Computed values

* NaTl3Mn2Br9 (space group P-3m1, trigonal): r2SCAN+U+rVV10 Mn-projected spin moment magnitude from a calculation with spin-orbit coupling 4.28 μ_B, total spin magnetization with SOC 9.01 μB per formula unit